Formula & Symmetry & Functional & Bulk modulus of elasticity [GPa] & experiment \\
\hline
rhombohedral AgBiO$_{8}$S$_{2}$ & #148 & r²SCAN & 42.7 & - \\
tetragonal intermetallic Nb$_{2}$Pd$_{9}$In & #123 & r²SCAN & 189 & - \\
trigonal BaBr$_{15}$Cs$_{2}$O$_{3}$Ta$_{6}$ & #163 & r²SCAN+rVV10 & 24.3 & - \\
tetragonal La$_{2}$N$_{2}$Te$_{2}$Zr & #139 & r²SCAN & 44.0 & - \\
orthorhombic magnesium hafnium oxide MgHfO$_{3}$ & #62 & r²SCAN & 180 & - \\
La2Cu2Ge & C2/m & r²SCAN & 54.6 & - \\
ZnAl2TeSe3 & P1 & r²SCAN+rVV10 & 44.0 & - \\
tetragonal GaGe$_{2}$Sb & #122 & r²SCAN+rVV10 & 59.7 & - \\
trigonal intermetallic Ba$_{6}$PtAu & #163 & r²SCAN & 13.6 & - \\
high-pressure clinoenstatite (MgO$_{3}$Si) & - & r²SCAN & 112 & bulk modulus = 104 GPa (clinoenstatite HP-C2/c, high-pressure phase) \\
CaMg3Ta2N6 & C2/m & r²SCAN & 113 & - \\